r2SCAN+rVV10 with HSE06 band edges gives a W (110) contact to monolayer ZrNCl (remark: this method failed a lab check: a barrier's change between two contacts, against spectra) an electron barrier of 0.094 eV and a hole barrier of 2.787 eV.
r2SCAN+rVV10 with HSE06 band edges gives rhombohedral Tl2O (0001) with a zinc-blende ZnTe (110) overlayer a valence offset (film less substrate) of -0.272 eV and a conduction offset (film less substrate) of 0.799 eV.
HSE06 predicts that a (010)-oriented N3WY surface (Ama2) (7.2 Å film) has a calculated band gap of 2.83 eV.
DD-r2SCANH predicts that C14H16Cl2N2O6 (P-1) has a calculated band gap of 4.14 eV.